First-principles data

| formula | symmetry | functional | result |
|---|---|---|---|
| hexagonal Zr₂FeGa₃ | P6₃/mmc, No. 194 | r²SCAN | energy above hull (E_hull) 57 meV atom⁻¹; cohesive energy (E_coh) 4.61 eV per atom; density of states at the Fermi level 0.50 per eV per atom; band value of the electronic specific heat coefficient 7.14 mJ/(mol K²); mass density 7.52 g/cc |
| orthorhombic Y₂NiRh₄B₄ | Fmmm, No. 69 | r²SCAN | energy above hull (E_hull) 25 meV atom⁻¹; cohesive energy (E_coh) 6.12 eV per atom; density of states at the Fermi level 0.37 per eV per atom; band value of the electronic specific heat coefficient 9.5 mJ/(mol K²); mass density 8.05 g/cc |
| orthorhombic MoNi₁₄Rh | Amm2, No. 38 | r²SCAN | energy above hull (E_hull) 78 meV atom⁻¹; cohesive energy (E_coh) 4.72 eV per atom; density of states at the Fermi level 1.15 per eV per atom; band value of the electronic specific heat coefficient 43.2 mJ/(mol K²); mass density 9.53 g/cc |
| monoclinic Er₃FeSi₃ | C2/m, No. 12 | r²SCAN | energy above hull (E_hull) 3 meV atom⁻¹; density of states at the Fermi level 0.47 per eV per atom; band value of the electronic specific heat coefficient 7.70 mJ/(mol K²); mass density 7.88 g/cc; total magnetic moment μ_tot excluding 4f electrons 0.00 μB per formula unit |
| Magnéli phase V₅O₉ | P1̄, No. 2 | r2SCAN+U | energy above hull (E_hull) 1 meV atom⁻¹; density of states at the Fermi level 0.12 per eV per atom; band value of the electronic specific heat coefficient 3.9 mJ/(mol K²); mass density 4.67 g/cc |
| hexagonal Mg₃Al₅ | P6₃/mmc, No. 194 | r²SCAN | energy above hull (E_hull) 88 meV atom⁻¹; cohesive energy (E_coh) 2.81 eV per atom; density of states at the Fermi level 0.29 per eV per atom; band value of the electronic specific heat coefficient 5.44 mJ/(mol K²); mass density 2.20 g/cc |
| monoclinic Pd₃Zn₇ | C2/m, No. 12 | r²SCAN | energy above hull (E_hull) 21 meV atom⁻¹; cohesive energy (E_coh) 2.66 eV per atom; density of states at the Fermi level 0.30 per eV per atom; band value of the electronic specific heat coefficient 7.0 mJ/(mol K²); mass density 9.25 g/cc |
| tetragonal LaPdZnGe₂ | I4̄m2, No. 119 | r²SCAN | energy above hull (E_hull) 0.0 meV atom⁻¹; cohesive energy (E_coh) 4.22 eV per atom; density of states at the Fermi level 0.24 per eV per atom; band value of the electronic specific heat coefficient 2.80 mJ/(mol K²); mass density 7.83 g/cc |
| Y2Pd5Zn5 | Pmmm | r²SCAN | energy above hull (E_hull) 19 meV atom⁻¹; cohesive energy (E_coh) 3.70 eV per atom; density of states at the Fermi level 0.44 per eV per atom; band value of the electronic specific heat coefficient 12.5 mJ/(mol K²); mass density 8.42 g/cc |
| hexagonal HfAgSi | P6̄m2, No. 187 | r²SCAN | energy above hull (E_hull) 350 meV atom⁻¹; cohesive energy (E_coh) 4.85 eV per atom; density of states at the Fermi level 0.49 per eV per atom; band value of the electronic specific heat coefficient 3.48 mJ/(mol K²); mass density 10.22 g/cc; SOC-corrected formation energy -0.221 eV per atom |
| BaSc4Zn5 | P4/mmm | r²SCAN | energy above hull (E_hull) 55 meV atom⁻¹; cohesive energy (E_coh) 2.86 eV per atom; density of states at the Fermi level 0.70 per eV per atom; band value of the electronic specific heat coefficient 16.5 mJ/(mol K²); mass density 5.19 g/cc |
| tetragonal Y₄Ni₃Bi₈ | P4̄m2, No. 115 | r2SCAN+rVV10 | energy above hull (E_hull) 40 meV atom⁻¹; cohesive energy (E_coh) 4.07 eV per atom; density of states at the Fermi level 0.49 per eV per atom; band value of the electronic specific heat coefficient 17.5 mJ/(mol K²); mass density 9.73 g/cc; SOC-corrected formation energy -0.547 eV per atom |
| tetragonal LaRhPdIn₂ | P4/nmm, No. 129 | r²SCAN | energy above hull (E_hull) 58 meV atom⁻¹; cohesive energy (E_coh) 4.36 eV per atom; density of states at the Fermi level 0.57 per eV per atom; band value of the electronic specific heat coefficient 6.70 mJ/(mol K²); mass density 8.55 g/cc |
| orthorhombic CsRbAgBr₄ | Cmcm, No. 63 | r2SCAN+rVV10 | energy above hull (E_hull) 35 meV atom⁻¹; cohesive energy (E_coh) 2.85 eV per atom; density of states at the Fermi level 0.40 per eV per atom; band value of the electronic specific heat coefficient 6.65 mJ/(mol K²); mass density 4.37 g/cc |
| rhombohedral Ce₂BiI₂ | R3̄m, No. 166 | r2SCAN+rVV10 | energy above hull (E_hull) 0.0 meV atom⁻¹; cohesive energy (E_coh) 4.23 eV per atom; density of states at the Fermi level 0.78 per eV per atom; band value of the electronic specific heat coefficient 9.25 mJ/(mol K²); mass density 6.30 g/cc; SOC-corrected formation energy -1.381 eV per atom |
| La2Mg6Ag | C2/m | r²SCAN | energy above hull (E_hull) 55 meV atom⁻¹; cohesive energy (E_coh) 2.46 eV per atom; density of states at the Fermi level 0.49 per eV per atom; band value of the electronic specific heat coefficient 10.44 mJ/(mol K²); mass density 3.77 g/cc |